Within r2SCAN+rVV10 shifted to the HSE06 gap, Na2Sc2ThTe6 [C2/m] is found to have a n_∞ of 2.77, a high-frequency relative permittivity of 7.67, a refractive index at 589 nm of 3.38, a double refraction at long wavelengths of 0.313, a birefringence at a wavelength of 589 nm of 0.744 and an E_onset (direct absorption, α = 1/μm) of 2.30 eV. C10H8Cu3I3N2S [P-1] was studied in r2SCAN+rVV10 shifted to the HSE06 gap, where its n_∞ equals 2.14, its high-frequency relative permittivity equals 4.59, its refractive index at 589 nm equals 2.44, its double refraction at long wavelengths equals 0.332, its birefringence at a wavelength of 589 nm equals 0.671 and its E_onset (direct absorption, α = 1/μm) equals 2.17 eV. Within r2SCAN+U shifted to the HSE06 gap, GaCrRuO6 [P42nm] is found to have a n_∞ of 3.05, a high-frequency relative permittivity of 9.32, a refractive index at 589 nm of 4.00, a double refraction at long wavelengths of 0.086, a birefringence at a wavelength of 589 nm of 0.713 and an E_onset (direct absorption, α = 1/μm) of 1.90 eV. LaGaF6 [Fm-3m] was studied in r2SCAN shifted to the HSE06 gap, where its n_∞ equals 1.39, its high-frequency relative permittivity equals 1.92, its refractive index at 589 nm equals 1.39, its Abbe no. equals 89, its E_onset (direct absorption, α = 1/μm) equals 9.08 eV and its theoretical absorption onset energy minus bandgap equals 0.13 eV. tetragonal silver mercury iodide was studied in r2SCAN+rVV10 shifted to the HSE06 gap, where its n_∞ equals 2.28, its high-frequency relative permittivity equals 5.18, its refractive index at 589 nm equals 2.52, its double refraction at long wavelengths equals 0.008, its birefringence at a wavelength of 589 nm equals 0.001 and its E_onset (direct absorption, α = 1/μm) equals 2.24 eV. K3TlBe2F8 [P-3m1] was studied in r2SCAN shifted to the HSE06 gap, where its n_∞ equals 1.47, its high-frequency relative permittivity equals 2.15, its refractive index at 589 nm equals 1.48, its double refraction at long wavelengths equals 0.005, its birefringence at a wavelength of 589 nm equals 0.002 and its Abbe no. equals 48. Within r2SCAN+rVV10 shifted to the HSE06 gap, C12H19Cl3N2O [P1] is found to have a n_∞ of 1.71, a high-frequency relative permittivity of 2.92, a refractive index at 589 nm of 1.74, a double refraction at long wavelengths of 0.210, a birefringence at a wavelength of 589 nm of 0.238 and an Abbe no. of 29. Ag2MnSnTe4 [Pmn21] was studied in r2SCAN+rVV10 shifted to the HSE06 gap, where its n_∞ equals 3.02, its high-frequency relative permittivity equals 9.15, its refractive index at 589 nm equals 3.25, its double refraction at long wavelengths equals 0.082, its birefringence at a wavelength of 589 nm equals 0.245 and its E_onset (direct absorption, α = 1/μm) equals 1.07 eV. Within r2SCAN shifted to the HSE06 gap, Ba3Be2O5 [P21/c] is found to have a n_∞ of 1.81, a high-frequency relative permittivity of 3.29, a refractive index at 589 nm of 1.84, a double refraction at long wavelengths of 0.018, a birefringence at a wavelength of 589 nm of 0.018 and an Abbe no. of 41. Within r2SCAN shifted to the HSE06 gap, YSnO2N [P63cm] is found to have a n_∞ of 2.11, a high-frequency relative permittivity of 4.47, a refractive index at 589 nm of 2.18, a double refraction at long wavelengths of 0.061, a birefringence at a wavelength of 589 nm of 0.069 and an Abbe no. of 22. aluminum monotelluride [Fmm2] was studied in r2SCAN+rVV10 shifted to the HSE06 gap, where its n_∞ equals 2.72, its high-frequency relative permittivity equals 7.42, its refractive index at 589 nm equals 3.01, its double refraction at long wavelengths equals 0.189, its birefringence at a wavelength of 589 nm equals 0.219 and its E_onset (direct absorption, α = 1/μm) equals 2.74 eV. Within r2SCAN+U+rVV10 shifted to the HSE06 gap, Rb2VIBr5 [Imm2] is found to have a n_∞ of 2.21, a high-frequency relative permittivity of 4.86, a refractive index at 589 nm of 2.50, a double refraction at long wavelengths of 0.039, a birefringence at a wavelength of 589 nm of 0.658 and an E_onset (direct absorption, α = 1/μm) of 1.38 eV. PaMo6S8 [R-3] was studied in r2SCAN shifted to the HSE06 gap, where its n_∞ equals 3.72, its high-frequency relative permittivity equals 13.8, its refractive index at 589 nm equals 4.64, its double refraction at long wavelengths equals 0.197, its birefringence at a wavelength of 589 nm equals 0.425 and its E_onset (direct absorption, α = 1/μm) equals 1.70 eV. Ba2CeWO6 [P-1] was studied in r2SCAN+U shifted to the HSE06 gap, where its n_∞ equals 2.12, its high-frequency relative permittivity equals 4.49, its refractive index at 589 nm equals 2.20, its double refraction at long wavelengths equals 0.039, its birefringence at a wavelength of 589 nm equals 0.029 and its E_onset (direct absorption, α = 1/μm) equals 2.54 eV. C16H13IN2O [P-1] was studied in r2SCAN+rVV10 shifted to the HSE06 gap, where its n_∞ equals 1.83, its high-frequency relative permittivity equals 3.35, its refractive index at 589 nm equals 1.88, its double refraction at long wavelengths equals 0.252, its birefringence at a wavelength of 589 nm equals 0.286 and its Abbe no. equals 22. Within r2SCAN shifted to the HSE06 gap + spin-orbit coupling, HfAt2O7 [Cmcm] is found to have a n_∞ of 2.28, a high-frequency relative permittivity of 5.18, a refractive index at 589 nm of 2.42, a double refraction at long wavelengths of 0.467, a birefringence at a wavelength of 589 nm of 0.626 and an Abbe no. of 10. Within r2SCAN+rVV10 shifted to the HSE06 gap, Ba2CeS4 [Pbam] is found to have a n_∞ of 2.33, a high-frequency relative permittivity of 5.42, a refractive index at 589 nm of 2.55, a double refraction at long wavelengths of 0.076, a birefringence at a wavelength of 589 nm of 0.146 and an E_onset (direct absorption, α = 1/μm) of 2.51 eV. MgV2Cl6 [C2/m] was studied in r2SCAN+U+rVV10 shifted to the HSE06 gap, where its n_∞ equals 1.81, its high-frequency relative permittivity equals 3.27, its refractive index at 589 nm equals 1.84, its double refraction at long wavelengths equals 0.059, its birefringence at a wavelength of 589 nm equals 0.066 and its Abbe no. equals 43. Rb2AmP4O12 [I-4] was studied in r2SCAN shifted to the HSE06 gap, where its n_∞ equals 1.61, its high-frequency relative permittivity equals 2.59, its refractive index at 589 nm equals 1.64, its double refraction at long wavelengths equals 0.011, its birefringence at a wavelength of 589 nm equals 0.015 and its E_onset (direct absorption, α = 1/μm) equals 3.54 eV. SmFeGe2O7 [P21/c] was studied in r2SCAN+U shifted to the HSE06 gap, where its n_∞ equals 1.90, its high-frequency relative permittivity equals 3.61, its refractive index at 589 nm equals 1.94, its double refraction at long wavelengths equals 0.093, its birefringence at a wavelength of 589 nm equals 0.105 and its Abbe no. equals 31. C12H8N4O [Fdd2] was studied in r2SCAN+rVV10 shifted to the HSE06 gap, where its n_∞ equals 1.78, its high-frequency relative permittivity equals 3.16, its refractive index at 589 nm equals 1.83, its double refraction at long wavelengths equals 0.215, its birefringence at a wavelength of 589 nm equals 0.243 and its Abbe no. equals 22. Within r2SCAN shifted to the HSE06 gap, potassium hexafluoroarsenate [R-3] is found to have a n_∞ of 1.41, a high-frequency relative permittivity of 1.99, a refractive index at 589 nm of 1.42, a double refraction at long wavelengths of 0.008, a birefringence at a wavelength of 589 nm of 0.008 and an Abbe no. of 110. Within r2SCAN+rVV10 shifted to the HSE06 gap, Sr5Ge2P6 [Pbam] is found to have a n_∞ of 3.05, a high-frequency relative permittivity of 9.28, a refractive index at 589 nm of 3.26, a double refraction at long wavelengths of 0.052, a birefringence at a wavelength of 589 nm of 0.054 and an E_onset (direct absorption, α = 1/μm) of 1.05 eV. Within r2SCAN shifted to the HSE06 gap, CuZnW2O8 [P1] is found to have a n_∞ of 2.17, a high-frequency relative permittivity of 4.70, a refractive index at 589 nm of 2.22, a double refraction at long wavelengths of 0.179, a birefringence at a wavelength of 589 nm of 0.201 and an Abbe no. of 28. KMg2Cl5 [Cmcm] was studied in r2SCAN shifted to the HSE06 gap, where its n_∞ equals 1.68, its high-frequency relative permittivity equals 2.81, its refractive index at 589 nm equals 1.70, its double refraction at long wavelengths equals 0.005, its birefringence at a wavelength of 589 nm equals 0.005 and its Abbe no. equals 50. Rb4Ac3BiS8 [R-3m] was studied in r2SCAN shifted to the HSE06 gap + spin-orbit coupling, where its n_∞ equals 2.25, its high-frequency relative permittivity equals 5.05, its refractive index at 589 nm equals 2.42, its double refraction at long wavelengths equals 0.133, its birefringence at a wavelength of 589 nm equals 0.189 and its Abbe no. equals 7.3. HfH2Te [R3m] was studied in r2SCAN shifted to the HSE06 gap, where its n_∞ equals 3.95, its high-frequency relative permittivity equals 15.6, its refractive index at 589 nm equals 3.78, its double refraction at long wavelengths equals 0.569, its birefringence at a wavelength of 589 nm equals 0.903 and its E_onset (direct absorption, α = 1/μm) equals 1.32 eV. Within r2SCAN shifted to the HSE06 gap, In2PuO6 [P42/mnm] is found to have a n_∞ of 2.21, a high-frequency relative permittivity of 4.87, a refractive index at 589 nm of 2.34, a double refraction at long wavelengths of 0.166, a birefringence at a wavelength of 589 nm of 0.213 and an E_onset (direct absorption, α = 1/μm) of 2.56 eV. Within r2SCAN shifted to the HSE06 gap, CuMg2F6 [Cmce] is found to have a n_∞ of 1.44, a high-frequency relative permittivity of 2.06, a refractive index at 589 nm of 1.44, a double refraction at long wavelengths of 0.026, a birefringence at a wavelength of 589 nm of 0.028 and an Abbe no. of 99. Within r2SCAN shifted to the HSE06 gap, RaCuSF [P4/nmm] is found to have a n_∞ of 2.22, a high-frequency relative permittivity of 4.91, a refractive index at 589 nm of 2.33, a double refraction at long wavelengths of 0.135, a birefringence at a wavelength of 589 nm of 0.191 and an E_onset (direct absorption, α = 1/μm) of 2.76 eV. Within r2SCAN+U shifted to the HSE06 gap, Sr6YFe(BO3)6 [R-3] is found to have a n_∞ of 1.75, a high-frequency relative permittivity of 3.06, a refractive index at 589 nm of 1.77, a double refraction at long wavelengths of 0.016, a birefringence at a wavelength of 589 nm of 0.017 and an Abbe no. of 41. RbLiPu2Se4 [Cmcm] was studied in r2SCAN+rVV10 shifted to the HSE06 gap, where its n_∞ equals 2.44, its high-frequency relative permittivity equals 5.97, its refractive index at 589 nm equals 2.51, its double refraction at long wavelengths equals 0.142, its birefringence at a wavelength of 589 nm equals 0.155 and its E_onset (direct absorption, α = 1/μm) equals 1.74 eV.